Compound & Symmetry & Case & Method & Result \\
\hline
PdS₂O₈ & C2/m & for T = 300 K & r²SCAN+rVV10 & 100 × F_cubic/F_harmonic at classical thermal displacements 13 \\
Ni₂P₅O₁₅ & P2/c & for T = 300 K & r²SCAN+U & 100 × F_cubic/F_harmonic at classical thermal displacements 15; percent of heat-carrying phonon scattering due to four-phonon processes 25; Wigner coherence term as a percentage of total κ_L 28 \\
hexagonal InNi₃ & - & for T = 600 K & r²SCAN & 100 × F_cubic/F_harmonic at classical thermal displacements 25; percent of heat-carrying phonon scattering due to four-phonon processes 13; Wigner coherence term as a percentage of total κ_L 12 \\
PtS₂O₈ & C2/m & for T = 600 K & r²SCAN+rVV10 & 100 × F_cubic/F_harmonic at classical thermal displacements 18 \\
Au₂PdF₈ & P2₁/c & for T = 600 K & r²SCAN & 100 × F_cubic/F_harmonic at classical thermal displacements 25; percent of heat-carrying phonon scattering due to four-phonon processes 23; Wigner coherence term as a percentage of total κ_L 32 \\
beta-CuB₄O₇ & - & for T = 300 K & r²SCAN & 100 × F_cubic/F_harmonic at classical thermal displacements 10; percent of heat-carrying phonon scattering due to four-phonon processes 5; Wigner coherence term as a percentage of total κ_L 2 \\
SrBiFeTiO6 & R3 & at 300 K & r²SCAN+U & 100 × F_cubic/F_harmonic at classical thermal displacements 15; percent of heat-carrying phonon scattering due to four-phonon processes 15; Wigner coherence term as a percentage of total κ_L 19 \\
Mg2NiCr3S8 & R-3m & at 300 K & r²SCAN & 100 × F_cubic/F_harmonic at classical thermal displacements 17; percent of heat-carrying phonon scattering due to four-phonon processes 8; Wigner coherence term as a percentage of total κ_L 6 \\
AlInMgTe₄ & I4̄ & for T = 600 K & r²SCAN+rVV10 & 100 × F_cubic/F_harmonic at classical thermal displacements 28; percent of heat-carrying phonon scattering due to four-phonon processes 16; Wigner coherence term as a percentage of total κ_L 4 \\
AlGaCu₂S₄ & I4̄2m & for T = 600 K & r²SCAN & 100 × F_cubic/F_harmonic at classical thermal displacements 28; percent of heat-carrying phonon scattering due to four-phonon processes 23; Wigner coherence term as a percentage of total κ_L 5 \\
Ca₆SeS₅ & C2/m & for T = 300 K & r²SCAN & 100 × F_cubic/F_harmonic at classical thermal displacements 17; percent of heat-carrying phonon scattering due to four-phonon processes 10 \\
CoMnO3 & R-3 & at 600 K & r²SCAN+U & 100 × F_cubic/F_harmonic at classical thermal displacements 19; percent of heat-carrying phonon scattering due to four-phonon processes 10; Wigner coherence term as a percentage of total κ_L 5 \\
Sm2O2Se & P-3m1 & at 600 K & r²SCAN & 100 × F_cubic/F_harmonic at classical thermal displacements 21; percent of heat-carrying phonon scattering due to four-phonon processes 10; Wigner coherence term as a percentage of total κ_L 3 \\
Al₂C₃N₆ & R3̄c & for T = 600 K & r²SCAN & 100 × F_cubic/F_harmonic at classical thermal displacements 19; percent of heat-carrying phonon scattering due to four-phonon processes 25; Wigner coherence term as a percentage of total κ_L 16 \\
FeNi₂SbO₆ & R3 & for T = 600 K & r²SCAN+U & 100 × F_cubic/F_harmonic at classical thermal displacements 21; percent of heat-carrying phonon scattering due to four-phonon processes 6; Wigner coherence term as a percentage of total κ_L 7 \\
ZnPtTeO6 & P-31c & at 300 K & r²SCAN & 100 × F_cubic/F_harmonic at classical thermal displacements 12; percent of heat-carrying phonon scattering due to four-phonon processes 8; Wigner coherence term as a percentage of total κ_L 3 \\
PdSiSe3 & C2/m & at 600 K & r²SCAN+rVV10 & 100 × F_cubic/F_harmonic at classical thermal displacements 23; percent of heat-carrying phonon scattering due to four-phonon processes 21; Wigner coherence term as a percentage of total κ_L 2 \\
YAcO2Se & P4mm & at 300 K & r²SCAN & 100 × F_cubic/F_harmonic at classical thermal displacements 14; percent of heat-carrying phonon scattering due to four-phonon processes 5; Wigner coherence term as a percentage of total κ_L 1 \\
LaGaIrO6 & P-31c & at 300 K & r²SCAN & 100 × F_cubic/F_harmonic at classical thermal displacements 15; percent of heat-carrying phonon scattering due to four-phonon processes 5; Wigner coherence term as a percentage of total κ_L 9 \\
SrBa₅S₆ & C2/m & for T = 600 K & r²SCAN+rVV10 & 100 × F_cubic/F_harmonic at classical thermal displacements 27; percent of heat-carrying phonon scattering due to four-phonon processes 11 \\
delafossite RhCuO₂ & R3̄m & for T = 300 K & r²SCAN & 100 × F_cubic/F_harmonic at classical thermal displacements 15; percent of heat-carrying phonon scattering due to four-phonon processes 19; Wigner coherence term as a percentage of total κ_L 0.00 \\
Mg₂PN₃ & Cmc2₁ & for T = 600 K & r²SCAN & 100 × F_cubic/F_harmonic at classical thermal displacements 18; percent of heat-carrying phonon scattering due to four-phonon processes 11; Wigner coherence term as a percentage of total κ_L 6 \\
Ca₅P₃O₁₂F & P6₃/m & for T = 300 K & r²SCAN & 100 × F_cubic/F_harmonic at classical thermal displacements 14 \\
Bi₂Mn₂Ba₂O & P6₃/mmc & for T = 600 K & r²SCAN+rVV10 & 100 × F_cubic/F_harmonic at classical thermal displacements 30; percent of heat-carrying phonon scattering due to four-phonon processes 18; Wigner coherence term as a percentage of total κ_L 8 \\